First-principles data

Crystal  Symmetry  Method  Remark  Cell volume V [Å³]  Number of formula units Z
Ti2ZrBa3O9  Amm2  rigid-ion Morse (force field)  doubtful  404.0  2